crystal; space group; system; functional; result
Fr4TlIBr4; R3m; -; r²SCAN; "density ρ 6.03 g/cm³; energy above the lowest-energy combination of other phases 26 meV per atom"
L12 ScAl3; Pm-3m; on the lattice of ScGa3; r²SCAN; calculated VBM–CBM gap 0.0 eV
LiTlC4O4; I-4; -; r²SCAN; r2SCAN electronic dielectric constant 3.38
sulvanite Cu3NbS4; P-43m; temperature: 600, bands: hse06, doping: 21; r2SCAN's bands fitted to HSE06's (with spin-orbit coupling); signed HSE06+SOC energy gap of the underlying bands (negative = overlap) 2.59 eV
Li4AgCl5; C2/m; -; DD-RSH-CAM with spin-orbit coupling; calculated VBM–CBM gap 7.2 eV
LiMgH3(11-20) slab; R3c; 9.9 Å film; HSE; calculated VBM–CBM gap 4.0 eV
Li3BiF6; P-1; gap: HSE06, wavelength: 589, thickness: 500; r2SCAN with independent particles and HSE06's gap, at 589 nm; "refractive index at 589 nm (for photon energies below the direct gap) 1.64; refractive-index anisotropy Δn at 589 nm (when below the direct energy gap) 0.027"
TiICl2; C2/m; -; r2SCAN+U; "density ρ 3.36 g/cm³; energy above the lowest-energy combination of other phases -3 meV per atom"